Computed values

When LiTlO in R-3m is calculated with r²SCAN+rVV10, the calculated band gap is 1.86 eV.
We ran r²SCAN on Sr3InRhO6 in R-3c (at 600 K) and found that its lattice thermal conductivity within one 100 nm grain (a) is 1.9 W/(m K), its lattice thermal conductivity within one 100 nm grain (b) is 1.9 W/(m K) and its lattice thermal conductivity within one 100 nm grain (c) is 3.4 W/(m K).
When CaPd<sub>2</sub>SiP in I4mm (uniaxial [100] strain of +1%) is calculated with LAK, the calculated band gap is 0.00 eV.
We ran BEEF-vdW on the (100) surface of Ag2CuSbSe4 in I-42m (14.3 Å film) and found that its work function is 5.17 eV.
We ran r²SCAN+U on silver zinc chromium fluoride (AgZnCrF<sub>6</sub>) in P-31c and found that its volume is 13.7 Å³ per atom.
We ran HSE06 on yttrium copper silver selenide (Y<sub>2</sub>CuAgSe<sub>4</sub>) in C2/m (100% unlike-species pairs, C2/m ordering) and found that its calculated band gap is 2.13 eV.
We ran r²SCAN+rVV10 with HSE06 band edges on a bismuth vacancy (V<sub>Bi</sub>) in intermetallic BaMg<sub>2</sub>Bi<sub>2</sub> in P-3m1 (optimal growth conditions for forming the defect) (remark: further charges may be stable) and found that its formation energy with Fermi level at valence band top (charge +2) is 1.09 eV, its formation energy with Fermi level at valence band top (charge +1) is 1.07 eV and its formation energy with Fermi level at valence band top (charge 0) is 2.19 eV.
We ran PBEsol on lanthanum cobalt nickel oxide (La<sub>2</sub>CoNiO<sub>6</sub>) in R-3 (+2.4% shear, axes [11-20] and [1-100]) (remark: doubtful) and found that its lowest optical phonon at the zone centre (negative if imaginary) is 24.61 cm⁻¹.
When Ca<sub>6</sub>AsN<sub>2</sub>I<sub>3</sub> in C2/m is calculated with r²SCAN+rVV10, the volume is 24.9 Å³ per atom.
When manganese gallium molybdenum oxide (MnGa<sub>2</sub>MoO<sub>8</sub>) in Cmmm is calculated with r²SCAN+U, the volume is 10.2 Å³ per atom.
We ran r²SCAN on KSrAsO<sub>4</sub>·8H<sub>2</sub>O in I4<sub>1</sub>md (remark: signs depend on the cell's orientation) and found that its piezoelectric stress coefficient (e15) is 0.00 C/m², its piezoelectric stress coefficient (e31) is -0.05 C/m² and its piezoelectric stress coefficient (e33) is -0.05 C/m².
When CaVF6 in P-1 is calculated with r²SCAN+U, the electrons per atom (filled shells, V 3d) is 2.7, the band centre from the valence band top (filled shells, V 3d) is -4.21 eV, the electrons per atom (filled shells, F 2p) is 5.6 and the band centre from the valence band top (filled shells, F 2p) is -4.04 eV.
We ran r²SCAN on indium tungsten nitride (InWN<sub>3</sub>) in C2/c and found that its density is 8.35 g/cm³, its energy above competing phases is 77 meV/atom and its cohesive energy is 5.19 eV/atom.
When Ni(111) on BaSO4(001) (baryte structure) is calculated with r²SCAN+rVV10 (remark: this method failed a lab check: a work of adhesion's change between two substrates), the work of separation is 0.57 J/m², the work of adhesion (at most twice the metal's surface energy) is 0.57 J/m² and the contact angle is 140 degrees.
When CuAlGeSe<sub>4</sub> in I-4 is calculated with HSE06 with spin–orbit coupling, the undoped conductivity over relaxation time (a, 900 K) is 5e-05 ×10¹⁸ per Ω m s and the undoped conductivity over relaxation time (c, 900 K) is 4.6e-05 ×10¹⁸ per Ω m s.
When NpOTe in P4/nmm is calculated with r²SCAN, the shear modulus is 27 GPa and the Young's modulus is 63 GPa.
When rubidium barium tin oxide (Rb<sub>2</sub>BaSnO<sub>4</sub>) in I-4 is calculated with r²SCAN, the hole mass (in the ab plane) is 4.9 m_e and the hole mass (along c) is 42 m_e.
When K<sub>5</sub>AgO<sub>2</sub>Po in P4/mmm is calculated with LDA (remark: without LO-TO splitting), the highest zone-center phonon frequency is 558 cm⁻¹.
We ran PET-OMat-S (machine-learned potential) on intermetallic Hf<sub>3</sub>Zn<sub>2</sub>In in P4/mmm (uniaxial [001] strain of +1%) and found that its lowest optical phonon at the zone centre (negative if imaginary) is 60.28 cm⁻¹.
When intermetallic NbPdPtAl in P4mm is calculated with r²SCAN, the colour CIELAB (L*) is 76, the colour CIELAB (a*) is 3, the colour CIELAB (b*) is 7 and the colour CIELAB (C*) is 8.
We ran r²SCAN+rVV10 on I4<sub>1</sub>/a HfGeO<sub>4</sub>(001) on Fd-3m Ge(111) and found that its work of separation is 0.57 J/m², its shortest distance across is 2.04 Å and its interface dipole is 0.17 eV.
When CaBe2Ge2-type ThNi<sub>2</sub>P<sub>2</sub> is calculated with r²SCAN, the formation energy is -1.07 eV per atom.
When Y<sub>6</sub>N<sub>5</sub>F in C2/m is calculated with r²SCAN, the elastic constant (C11) is 287 GPa, the elastic constant (C12) is 75.7 GPa, the elastic constant (C13) is 81.0 GPa, the elastic constant (C22) is 293 GPa, the elastic constant (C23) is 81.5 GPa and the elastic constant (C33) is 290 GPa.
We ran r²SCAN on intermetallic NiIr<sub>3</sub> in Imm2 and found that its shear modulus is 139 GPa, its Young's modulus is 364 GPa, its Poisson ratio is 0.31, its density is 19.5 g/cm³, its hydrostatic bulk modulus is 323 GPa and its universal anisotropy index is 0.44.